DFT results

| Compound | Symmetry | Functional | Remark | Result |
|---|---|---|---|---|
| GaP3O9 | Cc | r2SCAN | signs depend on the cell's orientation | second harmonic generation (SHG) coefficient d32 -0.58 pm/V; second harmonic generation (SHG) coefficient d33 0.35 pm/V; second harmonic generation (SHG) coefficient d11 -0.21 pm/V; second harmonic generation (SHG) coefficient d13 0.14 pm/V; second harmonic generation (SHG) coefficient d31 0.12 pm/V; second harmonic generation (SHG) coefficient d12 -0.10 pm/V |
| Ba2MgZrS5 | Cmc21 | r2SCAN | signs depend on the cell's orientation | second harmonic generation (SHG) coefficient d31 -3.81 pm/V; second harmonic generation (SHG) coefficient d32 0.83 pm/V; second harmonic generation (SHG) coefficient d33 -0.53 pm/V |
| LaBiAl2O6 | Imm2 | r2SCAN | signs depend on the cell's orientation | second harmonic generation (SHG) coefficient d31 -7.16 pm/V; second harmonic generation (SHG) coefficient d33 -2.29 pm/V; second harmonic generation (SHG) coefficient d32 -0.44 pm/V |
| alpha-aluminum orthoarsenate | - | r2SCAN | signs depend on the cell's orientation | second harmonic generation (SHG) coefficient d11 0.82 pm/V |
| NaCaIrH6 | F-43m | r2SCAN | signs depend on the cell's orientation | second harmonic generation (SHG) coefficient d14 -4.55 pm/V |
| ZrTiO4 | P1 | r2SCAN | signs depend on the cell's orientation | second harmonic generation (SHG) coefficient d16 0.57 pm/V; second harmonic generation (SHG) coefficient d31 0.48 pm/V; second harmonic generation (SHG) coefficient d12 -0.43 pm/V; second harmonic generation (SHG) coefficient d14 -0.05 pm/V |
| ZnInGaSeS3 | P1 | r2SCAN | signs depend on the cell's orientation | second harmonic generation (SHG) coefficient d11 -1.25 pm/V; second harmonic generation (SHG) coefficient d16 1.18 pm/V; second harmonic generation (SHG) coefficient d12 -0.90 pm/V; second harmonic generation (SHG) coefficient d13 0.11 pm/V |
| ZnInF4 | P1 | r2SCAN | signs depend on the cell's orientation | second harmonic generation (SHG) coefficient d22 -1.65 pm/V; second harmonic generation (SHG) coefficient d16 -0.64 pm/V; second harmonic generation (SHG) coefficient d11 -0.44 pm/V; second harmonic generation (SHG) coefficient d33 0.31 pm/V; second harmonic generation (SHG) coefficient d13 0.23 pm/V; second harmonic generation (SHG) coefficient d12 -0.15 pm/V |
| Ag2GaAlO4 | I-4 | r2SCAN | signs depend on the cell's orientation | second harmonic generation (SHG) coefficient d14 -24.7 pm/V; second harmonic generation (SHG) coefficient d31 -1.49 pm/V |
| ScIn3S6 | R3 | r2SCAN | signs depend on the cell's orientation | second harmonic generation (SHG) coefficient d22 7.33 pm/V; second harmonic generation (SHG) coefficient d33 -3.34 pm/V; second harmonic generation (SHG) coefficient d11 2.26 pm/V; second harmonic generation (SHG) coefficient d31 -0.64 pm/V |
| BaCaGa4O8 | Imm2 | r2SCAN | signs depend on the cell's orientation | second harmonic generation (SHG) coefficient d33 -1.60 pm/V; second harmonic generation (SHG) coefficient d32 1.01 pm/V; second harmonic generation (SHG) coefficient d31 0.55 pm/V |